orthorhombic HfIrZn (Cmcm, orthorhombic); r2SCAN meta-GGA; cell volume (Z = 4): 200.0 Å³
monoclinic Ge3SnC4 (Pm, monoclinic); r2SCAN meta-GGA; cell volume: 113.4 Å³; number of atoms in the cell: 8
tetragonal AgCuHgGeSe4 (I-4, tetragonal); PET-MAD-S 1.6+D3(BJ) (machine-learned potential); cell volume: 390.5 Å³; number of formula units Z: 2
Cu2Se3 (Immm); DFT (PBEsol); cell volume (10 atoms): 189.0 Å³
orthorhombic TiNiAl4 (Amm2, orthorhombic); rMS-RPBEl; cell volume: 176.9 Å³; number of atoms in the cell: 12
monoclinic CsBr2 (C2/m, monoclinic); HSE06 hybrid DFT; cell volume: 582.2 Å³; number of formula units Z: 4; volume per atom: 48.52 Å³
hexagonal MoHfS4 (P-6m2, hexagonal); rVV10; cell volume (Z = 1): 122.7 Å³; volume per atom: 20.45 Å³
monoclinic Pb5Si3C4 (Pm, monoclinic); PET-OMat-S (machine-learned potential); cell volume (Z = 1): 276.8 Å³
tetragonal La5As4P (I4/mmm, tetragonal); r2SCAN meta-GGA; cell volume: 587.8 Å³; number of atoms in the cell: 20
orthorhombic Sc5Si2Te2 (Cmce, orthorhombic); r2SCAN meta-GGA; cell volume: 769.5 Å³; number of formula units Z: 4
monoclinic Ge(TeO3)2 (P21/c, monoclinic); HSEsol; cell volume (Z = 2): 265.7 Å³
Ni10SiGe (P-1); SevenNet-l3i5 (machine-learned potential); cell volume: 131.8 Å³; number of formula units Z: 1
tetragonal Li4OBr2 (I4/mmm, tetragonal); PET-MAD-S 1.6 (machine-learned potential); cell volume (14 atoms): 211.1 Å³
monoclinic Cs3RbAu2Sb2 (Pm, monoclinic); r2SCAN+SOC; cell volume (8 atoms): 332.9 Å³
orthorhombic La5CoAu2 (Pbam, orthorhombic); r2SCAN meta-GGA; cell volume (16 atoms): 465.8 Å³
PbMgSSe (R-3m); DFT (PBEsol); cell volume (hexagonal axes, Z = 6): 548.5 Å³
rhombohedral ZrMoN2 (R-3m, rhombohedral); r2SCAN meta-GGA; cell volume (hexagonal axes): 132.7 Å³; number of formula units Z: 3; volume per atom: 11.06 Å³
rhombohedral Mg4Ag2Ga (R-3m, rhombohedral); r2SCAN meta-GGA; cell volume (hexagonal axes, 21 atoms): 420.6 Å³
L21 Pd2ZrSn; DFT (PBE); cell volume (16 atoms): 292.3 Å³
trigonal InAlPSb (P3m1, trigonal); DFT (PBE); cell volume: 111.6 Å³; number of formula units Z: 1
tetragonal HoPO4 (I41/amd, tetragonal); DFT (PBEsol); cell volume: 280.8 Å³; number of formula units Z: 4
monoclinic SrAgAuSnS4 (C2, monoclinic); HSE06 hybrid DFT; cell volume (Z = 2): 408.2 Å³
orthorhombic YAgTe2 (P212121, orthorhombic); r2SCAN meta-GGA; cell volume: 481.0 Å³; number of atoms in the cell: 16; volume per atom: 30.06 Å³
Cu7MgGe8O24 (P2/m); DFT (PBEsol); cell volume (Z = 1): 492.8 Å³